Crystal	Symmetry	Functional	Remark	Result
germanium disulfide (GeS2)	P42/nmc, tetragonal	optB86b-vdW	-	volume of the conventional unit cell (Z = 8) 545.0 Å³
lithium iron phosphate (LiFePO4)	Pnma, orthorhombic	r2SCAN+U	-	volume of the conventional unit cell 290.6 Å³; number of atoms in the cell 28; volume per atom 10.38 Å³
Y5Ag	P4/mmm, tetragonal	r²SCAN	-	volume of the unit cell 182.0 Å³; number of atoms in the cell 6
LiAg2AsO4	I-4, tetragonal	r²SCAN	-	unit cell volume (Z = 2) 210.9 Å³
Hg4BeSe5	I-4	HSEsol	-	unit cell volume 508.8 Å³; number of atoms in the cell 20
MnNi4Au	P-1	PBEsol	not the ground state	unit-cell volume 70.66 Å³; number of atoms in the cell 6; volume per atom 11.78 Å³
Ba7Sr8NiO16	C2/m, monoclinic	r²SCAN	-	cell volume V (Z = 2) 1185 Å³; volume per atom 18.51 Å³
BaYGe2	Cmcm, orthorhombic	PBEsol	-	volume of the conventional unit cell 428.1 Å³; number of formula units Z 4; volume per atom 26.76 Å³
BaNi2Si2	Cmcm, orthorhombic	r²SCAN	-	unit-cell volume 394.4 Å³; number of formula units Z 4
Ba2NiPd3P8	P-4m2, tetragonal	PET-OMat-S (machine-learned potential)	-	unit-cell volume 274.5 Å³; number of atoms in the cell 14
Ba7In4	P-6m2, hexagonal	r²SCAN	-	cell volume (11 atoms) 500.2 Å³
WMoPt2	Cmmm, orthorhombic	BLYP	-	cell volume 129.8 Å³; number of formula units Z 2
SrNb2Pt2	I4/mmm, tetragonal	HISS	-	volume of the unit cell (Z = 2) 214.1 Å³
RaSrI4	I41/amd, tetragonal	HSEsol	-	volume of the conventional unit cell (Z = 4) 1079 Å³
SrPdMnSiGe	C2, monoclinic	PBEsol	-	unit cell volume (Z = 2) 183.4 Å³
CdZnF4	Cmmm, orthorhombic	PET-OMAD-S+D3(BJ) (machine-learned potential)	-	cell volume V 158.8 Å³; number of atoms in the cell 12
Bi4AsO4I	C2/m, monoclinic	SevenNet-l3i5 (machine-learned potential)	-	conventional cell volume 420.9 Å³; number of formula units Z 2
rock-salt lead sulfide	-	r²SCAN	-	unit cell volume (8 atoms) 213.3 Å³; volume per atom 26.66 Å³
VMo2O5	P-1, triclinic	r2SCAN+U	-	volume of the unit cell (Z = 2) 185.3 Å³; volume per atom 11.58 Å³
CClN	I4mm, tetragonal	SevenNet-0+D3(BJ) (machine-learned potential)	-	unit-cell volume 143.2 Å³; number of atoms in the cell 6
Pb5Cu2Se6	P4mm	HSE06	-	cell volume V (13 atoms) 354.9 Å³; volume per atom 27.30 Å³
Sc2YN3	I4/mmm, tetragonal	PET-OMat-S (machine-learned potential)	-	conventional cell volume (Z = 2) 152.3 Å³
Al2SbBi	I-42d, tetragonal	r²SCAN	-	unit-cell volume 492.8 Å³; number of formula units Z 4
antimony selenoiodide (SbSeI)	Pnma, orthorhombic	rVV10	-	unit-cell volume 398.4 Å³; number of atoms in the cell 12; volume per atom 33.20 Å³